At the r2SCAN level, LaVNiP2 (space group I-4m2) (remark: metallic, and in good metals electrons carry most of the heat) shows a Pugh ratio (K/G) of 2.01, a longitudinal speed of sound of 5.48 km/s, a shear wave velocity of 3.00 km/s, a Debye-averaged speed of sound of 3.34 km/s, a Debye temperature of 384 K and an amorphous limit of the lattice thermal conductivity of 0.95 W/m-K. At the r2SCAN+rVV10 level, Cs2US4 (space group I4/mmm) shows a Pugh ratio (K/G) of 2.92, a longitudinal speed of sound of 3.24 km/s, a shear wave velocity of 1.57 km/s, a Debye-averaged speed of sound of 1.76 km/s, a Debye temperature of 164 K and an amorphous limit of the lattice thermal conductivity of 0.34 W/m-K. At the r2SCAN+rVV10 level, Tl2TeO3 (space group P21/c) shows a Pugh ratio (K/G) of 1.93, a longitudinal speed of sound of 2.31 km/s, a shear wave velocity of 1.28 km/s, a Debye-averaged speed of sound of 1.43 km/s, a Debye temperature of 157 K and an amorphous limit of the lattice thermal conductivity of 0.37 W/m-K. At the r2SCAN+rVV10 level, NiPSe3 (space group C2/m) shows a Pugh ratio (K/G) of 1.62, a longitudinal speed of sound of 3.60 km/s, a shear wave velocity of 2.09 km/s, a Debye-averaged speed of sound of 2.32 km/s, a Debye temperature of 249 K and an amorphous limit of the lattice thermal conductivity of 0.56 W/m-K. At the r2SCAN+U level, CuCo3(PO4)4 (space group Pm) shows a Pugh ratio (K/G) of 1.19, a longitudinal speed of sound of 5.75 km/s, a shear wave velocity of 3.62 km/s, a Debye-averaged speed of sound of 3.98 km/s, a Debye temperature of 526 K and an amorphous limit of the lattice thermal conductivity of 1.4 W/m-K. At the r2SCAN level, Mg3AgAu12 (space group P4/mmm) (remark: metallic, and in good metals electrons carry most of the heat) shows a Pugh ratio (K/G) of 5.13, a longitudinal speed of sound of 3.28 km/s, a shear wave velocity of 1.29 km/s, a Debye-averaged speed of sound of 1.46 km/s, a Debye temperature of 168 K and an amorphous limit of the lattice thermal conductivity of 0.49 W/m-K. According to r2SCAN, ScTiAg4 (space group P4/mmm) (remark: metallic, and in good metals electrons carry most of the heat) has a Pugh ratio (K/G) of 3.36, a longitudinal speed of sound of 4.30 km/s, a shear wave velocity of 1.99 km/s, a Debye-averaged speed of sound of 2.24 km/s, a Debye temperature of 256 K and an amorphous limit of the lattice thermal conductivity of 0.68 W/m-K. According to r2SCAN, NbMn4Fe (space group F-43m) (remark: metallic, and in good metals electrons carry most of the heat) has a Pugh ratio (K/G) of 1.44, a longitudinal speed of sound of 5.72 km/s, a shear wave velocity of 3.44 km/s, a Debye-averaged speed of sound of 3.80 km/s, a Debye temperature of 478 K and an amorphous limit of the lattice thermal conductivity of 1.3 W/m-K. At the r2SCAN level, Y3Mg2Sb3O14 (space group R-3m) shows a Pugh ratio (K/G) of 1.67, a longitudinal speed of sound of 7.44 km/s, a shear wave velocity of 4.29 km/s, a Debye-averaged speed of sound of 4.77 km/s, a Debye temperature of 618 K and an amorphous limit of the lattice thermal conductivity of 1.7 W/m-K. At the r2SCAN level, CaBi2TiO6 (space group R3) shows a Pugh ratio (K/G) of 3.27, a longitudinal speed of sound of 4.05 km/s, a shear wave velocity of 1.89 km/s, a Debye-averaged speed of sound of 2.13 km/s, a Debye temperature of 262 K and an amorphous limit of the lattice thermal conductivity of 0.75 W/m-K. According to r2SCAN, Rh2Ga (space group Pnma) (remark: metallic, and in good metals electrons carry most of the heat) has a Pugh ratio (K/G) of 2.59, a longitudinal speed of sound of 5.55 km/s, a shear wave velocity of 2.80 km/s, a Debye-averaged speed of sound of 3.14 km/s, a Debye temperature of 391 K and an amorphous limit of the lattice thermal conductivity of 1.1 W/m-K. According to r2SCAN, Zr2NbRu5Si2 (space group P4/mbm) (remark: metallic, and in good metals electrons carry most of the heat) has a Pugh ratio (K/G) of 2.34, a longitudinal speed of sound of 6.34 km/s, a shear wave velocity of 3.31 km/s, a Debye-averaged speed of sound of 3.70 km/s, a Debye temperature of 442 K and an amorphous limit of the lattice thermal conductivity of 1.2 W/m-K. At the r2SCAN+U level, YVSbO6 (space group Cc) shows a Pugh ratio (K/G) of 2.16, a longitudinal speed of sound of 6.94 km/s, a shear wave velocity of 3.71 km/s, a Debye-averaged speed of sound of 4.15 km/s, a Debye temperature of 534 K and an amorphous limit of the lattice thermal conductivity of 1.5 W/m-K. At the r2SCAN level, HfTi2C2 (space group R-3m) (remark: metallic, and in good metals electrons carry most of the heat) shows a Pugh ratio (K/G) of 3.24, a longitudinal speed of sound of 5.52 km/s, a shear wave velocity of 2.58 km/s, a Debye-averaged speed of sound of 2.90 km/s, a Debye temperature of 366 K and an amorphous limit of the lattice thermal conductivity of 1.1 W/m-K. According to r2SCAN, Ti3Fe2Ga3 (space group P-62m) (remark: metallic, and in good metals electrons carry most of the heat) has a Pugh ratio (K/G) of 1.65, a longitudinal speed of sound of 5.68 km/s, a shear wave velocity of 3.29 km/s, a Debye-averaged speed of sound of 3.65 km/s, a Debye temperature of 444 K and an amorphous limit of the lattice thermal conductivity of 1.1 W/m-K. According to r2SCAN, Ca2Ga3Al2 (space group C2/m) (remark: metallic, and in good metals electrons carry most of the heat) has a Pugh ratio (K/G) of 1.47, a longitudinal speed of sound of 5.11 km/s, a shear wave velocity of 3.05 km/s, a Debye-averaged speed of sound of 3.38 km/s, a Debye temperature of 365 K and an amorphous limit of the lattice thermal conductivity of 0.82 W/m-K.